Calculated properties

* β-YF3, substitutional Tm impurity at the Y site, in the growth limit that most favours this defect: r2SCAN with HSE06 band edges defect formation energy at the valence band maximum (q = 0) 0.15 eV
* Mg6 O8 Zr1 (Fm-3m), interstitial H, in the growth limit that most favours this defect: r2SCAN with HSE06 band edges (remark: The perfect crystal gains by a distortion that a defect or a carrier set off in another calculation, so it is probably unstable at 0 K, and these numbers are for the undistorted form) defect formation energy at the valence band maximum (q = +1) -2.54 eV, defect formation energy at the valence band maximum (q = 0) 2.25 eV, defect formation energy at the valence band maximum (q = -1) 7.51 eV
* Rb2 S2 (P-62m), substitutional O impurity at the S site, 2e (0, 0, 0.32), under optimal growth conditions for forming this defect: r2SCAN+rVV10 with HSE06 band edges defect formation energy at the valence band maximum (q = +1) 0.66 eV, defect formation energy at the valence band maximum (q = 0) 1.55 eV, defect formation energy at the valence band maximum (q = -1) 4.57 eV, defect formation energy at the valence band maximum (q = -2) 7.08 eV
* K2NiF4-type Ca2GeO4 (I4/mmm), missing O atom, 4e (0, 0, 0.16), under optimal growth conditions for forming this defect: r2SCAN with HSE06 band edges (remark: further charges may be stable) defect formation energy at the valence band maximum (q = +2) -4.01 eV, defect formation energy at the valence band maximum (q = +1) -0.72 eV, defect formation energy at the valence band maximum (q = 0) 2.10 eV
* monoclinic InSe (C2/m), substitutional Cl impurity at the Se site, in the growth limit that most favours this defect: r2SCAN+rVV10 with HSE06 band edges defect formation energy at the valence band maximum (q = +1) -0.49 eV, defect formation energy at the valence band maximum (q = 0) 1.07 eV
* WMoSe4 (Cmm2), Re on Mo's site, in the growth that favours it most: r2SCAN+rVV10 with HSE06 band edges defect formation energy at the valence band maximum (q = +1) -0.10 eV, defect formation energy at the valence band maximum (q = 0) 1.20 eV
* Cd3BeS4 (P-43m), S on Cd's site, in the growth that favours it most: r2SCAN with HSE06 band edges (remark: further charges may be stable) defect formation energy at the valence band maximum (q = +4) 1.20 eV, defect formation energy at the valence band maximum (q = +3) 0.54 eV, defect formation energy at the valence band maximum (q = +2) 0.43 eV, defect formation energy at the valence band maximum (q = +1) 0.89 eV, defect formation energy at the valence band maximum (q = 0) 1.72 eV, defect formation energy at the valence band maximum (q = -1) 3.78 eV
* ilmenite-type CuVO3 (R-3), Cu-on-vanadium antisite defect, in the growth limit that most favours this defect: r2SCAN with HSE06 band edges (remark: further charges may be stable) defect formation energy at the valence band maximum (q = -1) 3.00 eV, defect formation energy at the valence band maximum (q = -2) 3.14 eV, defect formation energy at the valence band maximum (q = -3) 4.13 eV, defect formation energy at the valence band maximum (q = -4) 5.38 eV
* Ag1 Al1 Ge2 O6 (C2/c), substitutional Si impurity at the Al site, in equilibrium with the host's decomposition products: r2SCAN with HSE06 band edges (remark: further charges may be stable) defect formation energy at the valence band maximum (q = -1) 5.08 eV
* Cu2 Mg1 Sn1 Te4 (I-4), substitutional Nd impurity at the Cu site, Wyckoff position 2c at (0, 0.5, 0.25), growth conditions giving the defect its lowest formation energy: r2SCAN+rVV10 with HSE06 band edges (remark: further charges may be stable) defect formation energy at the valence band maximum (q = +2) 1.65 eV, defect formation energy at the valence band maximum (q = +1) 2.00 eV, defect formation energy at the valence band maximum (q = 0) 2.39 eV
* wurtzite ZnO (P63mc), interstitial Mn, in the growth limit that most favours this defect: r2SCAN with HSE06 band edges (remark: further charges may be stable) defect formation energy at the valence band maximum (q = +4) -2.58 eV, defect formation energy at the valence band maximum (q = +3) -2.41 eV
* As1 In2 P1 (I-42d), interstitial H, in the growth limit that most favours this defect: r2SCAN+rVV10 with HSE06 band edges defect formation energy at the valence band maximum (q = +1) 0.99 eV, defect formation energy at the valence band maximum (q = 0) 1.89 eV, defect formation energy at the valence band maximum (q = -1) 3.00 eV